CaAgPaS4 in Imma, #74
functional: r2SCAN+rVV10
avg. Bader vol. (Ag): 23.6 Å3
avg. Bader vol. (Ca): 13.1 Å3
avg. Bader vol. (Pa): 18.9 Å3
avg. Bader vol. (S): 30.3 Å3

Rb3MgCl5 in I4/mcm, #140
functional: r2SCAN+rVV10
avg. Bader vol. (Rb): 27.5 Å3
avg. Bader vol. (Mg): 5.8 Å3
avg. Bader vol. (Cl): 36.1 Å3